ordered AgGa₀.₅Al₀.₅Te₂ (I4̄), conduction electrons; r2SCAN+SOC; highest power factor over relaxation time (300 K): 4.3 ×10¹⁰ W/(m K² s); highest power factor over relaxation time (600 K): 14 ×10¹⁰ W/(m K² s); highest power factor over relaxation time (900 K): 25 ×10¹⁰ W/(m K² s)
NaBa4Bi3O12 (Im-3m), electrons; HSE06+SOC; highest power factor over relaxation time (300 K): 2.4 ×10¹⁰ W/(m K² s); highest power factor over relaxation time (600 K): 6.5 ×10¹⁰ W/(m K² s); highest power factor over relaxation time (900 K): 12 ×10¹⁰ W/(m K² s)